| crystal | symmetry | case | theory | remark | result |
|---|---|---|---|---|---|
| NbFe6Ir | P4/mmm | - | OFR2 | - | density of states within about 0.2 eV of the Fermi level 0.698 states/eV per atom; spin polarisation near the Fermi level 2.14 %; largest spin moment on one atom 2.671 μB |
| orthorhombic Mn3Ru2CoAs3 | Amm2 | (010)-oriented surface, 11.0 Å slab | PBEsol+DMFT | - | largest lasting moment of a d shell in the paramagnet 3.759 μB; largest instantaneous moment of a d shell 3.868 μB |
| Ag3Sn0.25Sb0.75 | Pmmn | random mixed crystal | r2SCAN meta-GGA | - | mean nearest neighbour distances (Ag–Sn) 3.00 Å; mean nearest neighbour distances (Ag–Sb) 3.03 Å |
| Mg2CdS3 | Fdd2 | (100) surface, ending in Mg2CdS3 over Mg2CdS3 | r2SCAN meta-GGA | - | filled surface states above valence top 0.13 eV; tensile surface stress averaged over directions 0.0 N/m |
| Fd-3m PrMg2(100) on C2/m GaTe(20-1) | - | - | r²SCAN+rVV10 | this method failed a lab check: work of separation | work of separation 1.16 J/m² |
| orthorhombic CdZn3S2Se2 | Pmm2 | - | PET-MAD-S 1.6 (machine-learned potential) | without LO-TO splitting | highest zone-center phonon frequency 308 cm⁻¹ |
| Mg2Pd5Si | Pbam | - | r2SCAN meta-GGA | - | field gradient Vzz (Mg) 0.42 ×10²¹ V/m²; field gradient's asymmetry (Mg) 0.45; quadrupole coupling size (Mg) 2.02 MHz; highest NQR line (Mg) 0.584 MHz; field gradient Vzz (Si) 2.54 ×10²¹ V/m²; field gradient's asymmetry (Si) 0.24 |
| CsAgO2 | Cmcm | - | r2SCAN meta-GGA | - | electrons per atom (filled shells, Cs 5p) 5.9; band centre from the valence band top (filled shells, Cs 5p) -7.28 eV; electrons per atom (filled shells, Ag 4d) 9.0; band centre from the valence band top (filled shells, Ag 4d) -4.21 eV; electrons per atom (filled shells, O 2p) 5.0; band centre from the valence band top (filled shells, O 2p) -2.05 eV |
| chalcopyrite CuInSe2 | - | point defect N_Se, growth conditions giving the lowest defect formation energy | r²SCAN with HSE06 band edges | - | formation energy with Fermi level in mid gap 2.73 eV |
| tetragonal Zr5Ru4In | P4/mmm | - | r2SCAN meta-GGA | - | volume 18.3 Å³ per atom |
| monoclinic CdZn2Te3 | Cc | +0.75% (001) biaxial strain | bond-order (force field) | - | energy relative to the unstrained cell 0.947 meV/atom; mean in-plane stress, positive in tension 0.677 GPa |
| triclinic Ge7Si9 | P1 | - | r2SCAN meta-GGA | - | theoretical band gap 0.74 eV |
| cubic LiBr (100) grown on cubic Si (100), fit 2 | - | - | r²SCAN+rVV10 | - | shortest distance across 2.49 Å; interface dipole -1.04 eV |
| monoclinic (H3O)2ZrF6 | C2/c | - | r²SCAN+rVV10 | - | nearest neighbours (O–H) 1.01 Å; nearest neighbours (H–F) 1.45 Å; nearest neighbours (Zr–F) 2.03 Å |
| tetragonal HgZn(SCN)4 | I-4 | - | r2SCAN meta-GGA | - | electron density of states mass 2.4 m_e; effective density of conduction states at 300 K 9.1e+19 per cm³; distance to the next conduction band 1.70 eV; hole mass 6.5 m_e; hole density of states mass 9.4 m_e; effective density of valence states at 300 K 7.2e+20 per cm³ |
| rhombohedral Mg3Pt2Cd2 | R-3m | fixed Mg3Pt2In2 cell | rSCAN | - | density of states within about 0.2 eV of the Fermi level 0.345 states/eV per atom |
| monoclinic HgPu(PO4)2 | C2/m | - | r²SCAN+U | - | formation energy -2.47 eV per atom |
| monoclinic Ga7As2Sb5 | Cm | - | ωB97X | - | theoretical widest gap near the Fermi level 4.017 eV; theoretical gap between filled and empty levels 4.017 eV |
| Ag5CuSn2 | Fmm2 | Ni substituting for Ag (site 2 of 5), 1 in 20 | r2SCAN meta-GGA | - | lattice constant a 9.453 Å; lattice constant b 11.82 Å; lattice constant c 10.23 Å; mean distance from the doped site to its 12 nearest neighbours 2.858 Å; change in volume per atom -1.352 % |
| CaNiCuSi | R3m | - | r2SCAN meta-GGA | - | mean Bader charge (Ca) 1.40 e; mean Bader charge (Ni) -0.72 e; mean Bader charge (Cu) -0.43 e; mean Bader charge (Si) -0.25 e |
| trigonal Hf2N2S | P-3m1 | p-type transport | r²SCAN with spin–orbit coupling | - | highest power factor over relaxation time (with a coefficient of at least 100 microvolt per K, 900 K) 18 ×10¹⁰ W/(m K² s) |
| Mg2GaPN4 | Pmn21 | - | PET-MAD-S 1.6 (machine-learned potential) | - | volume 11.0 Å³ per atom |
| monoclinic Ba4InSn | C2/c | Sn-119 Moessbauer spectrometry | r2SCAN meta-GGA | - | isomer shift against CaSnO3 or SnO2 (Sn) 1.97 mm/s; quadrupole splitting (Sn) -1.09 mm/s; field gradient Vzz (Sn) 13.1 ×10²¹ V/m²; field gradient's asymmetry (Sn) 0.24 |
| orthorhombic Y3MgC3 | Pmma | - | r²SCAN+rVV10 | metallic, and in good metals electrons carry most of the heat | bulk over shear modulus 1.55; longitudinal sound speed 5.74 km/s; transverse sound speed 3.38 km/s; mean sound speed 3.75 km/s; Debye temperature 418 K; minimum lattice thermal conductivity 0.98 W/(m K) |
| LiZrIrSn | F-43m | - | HSE06 hybrid DFT | - | theoretical band gap 2.18 eV |
| trigonal InGeTe3 | P-31m | - | r²SCAN+rVV10 | - | electrons per atom (filled shells, In 5s) 1.1; band centre from the valence band top (filled shells, In 5s) -5.51 eV; electrons per atom (filled shells, In 5p) 1.8; electrons per atom (filled shells, Ge 4s) 1.4; band centre from the valence band top (filled shells, Ge 4s) -9.15 eV; electrons per atom (filled shells, Ge 4p) 2.5 |
| SrIn2UBr8 | P-1 | - | r²SCAN+U shifted to the HSE06 gap | - | theoretical onset above band gap 0.04 eV; onset of direct absorption at 10 per μm 4.59 eV; direct absorption at 589 nm 0.00 per μm; efficiency of an ideal solar cell 0.5 μm thick by direct absorption 15.0 % |
| Ba2Zn3As2O2 | I4/mmm | electrons | HSE06 with spin–orbit coupling | - | Seebeck coefficient at 300 K (doping 1e+18 per cm³) -356 μV/K; Seebeck coefficient at 300 K (doping 1e+19 per cm³) -176 μV/K; Seebeck coefficient at 300 K (doping 1e+20 per cm³) -60 μV/K |
| triclinic BiMnO(PO4) | P-1 | T = 300 K | r²SCAN+U | - | cubic forces at classical thermal displacements percent of harmonic 14; four phonon percent of heat carrying phonons scattering 9; tunnelling percent of conductivity 10 |
| cubic LaB6 (111) grown on trigonal CaMg2As2 (0001) | - | - | r²SCAN+rVV10 | - | shortest distance across 2.34 Å; interface dipole 0.77 eV |
| orthorhombic ScZr5Ni6 | Immm | - | r2SCAN meta-GGA | - | plasma frequency 3.33 eV; rms Fermi velocity 2.85 ×10⁵ m/s; resistivity times mean free path 13.9 ×10⁻¹⁶ Ω m²; lowest plasma frequency 2.88 eV; highest plasma frequency 3.82 eV; resistivity times mean free path along best axis 10.8 ×10⁻¹⁶ Ω m² |
| monoclinic Sr2Au6AgZn | C2/m | neutral point defect V_Au (site 1 of 2), 30 atoms per supercell | BLYP | - | density of states within about 0.4 eV of the Fermi level 0.352 states/eV per atom |